At the PET-OMat-S (machine-learned potential) level, orthorhombic Tl2Ga2SeTe3 (Cmcm) shows a volume of the unit cell (32 atoms) of 1006 Å³ and a volume per atom of 31.43 Å³.
According to PET-OMat-S (machine-learned potential), cubic AuAgCuZn (F-43m) has a volume of the unit cell of 247.0 Å³, a number of atoms in the cell of 16 and a volume per atom of 15.44 Å³.
At the DFT (r2SCAN) level, BaAg (Pnma) shows a volume of the unit cell (8 atoms) of 289.3 Å³.
According to SevenNet-l3i5 (machine-learned potential), orthorhombic ZnGeAsP (I212121) has a volume of the unit cell (Z = 4) of 350.7 Å³.
According to r²SCAN+rVV10, triclinic Si3As2Se3 (P-1) has a volume of the unit cell of 402.1 Å³ and a number of atoms in the cell of 16.
According to rVV10, monoclinic C13H10N4O5 (C2) has a volume of the unit cell of 614.6 Å³ and a number of atoms in the cell of 64.
At the DFT (PBEsol) level, HfZr2TiO8 (I-42m) shows a volume of the unit cell of 260.7 Å³, a number of formula units Z of 2 and a volume per atom of 10.86 Å³.
According to rigid-ion Morse (force field), tetragonal BaSrZr2O6 (I-42m) has a volume of the unit cell (20 atoms) of 290.4 Å³ and a volume per atom of 14.52 Å³.
According to r²SCAN+U, orthorhombic InTi2RuO5 (Pmma) has a volume of the unit cell (72 atoms) of 961.2 Å³ and a volume per atom of 13.35 Å³.
At the DFT (PBEsol) level, rhombohedral MgCd3SeTe3 (R3m) shows a volume of the unit cell (hexagonal axes, 24 atoms) of 772.5 Å³.
At the DFT (LDA) level, trigonal CsKTeSe (P3m1) shows a volume of the unit cell of 158.8 Å³ and a number of formula units Z of 1.
According to DFT (r2SCAN), cubic TlHgBr3 (Pm-3m) has a volume of the unit cell (Z = 1) of 169.4 Å³.
According to DFT (PBEsol), trigonal AcCuTeO6 (P312) has a volume of the unit cell of 124.6 Å³ and a number of atoms in the cell of 9.
At the DFT (r2SCAN) level, tetragonal TiMn2Rh3 (P4/mmm) shows a volume of the unit cell (6 atoms) of 85.92 Å³.
At the DFT (PBEsol) level, trigonal LaYCo2O6 (P-3m1) (remark: not the ground state) shows a volume of the unit cell (Z = 1) of 127.9 Å³.
At the r²SCAN+rVV10 level, monoclinic Li29MgZnO(CN2)15(NH2) (Cm) shows a volume of the unit cell (160 atoms) of 1862 Å³.